Computed values

* Si3P2 (C2/m, monoclinic): r2SCAN enthalpy of formation -0.1 eV/atom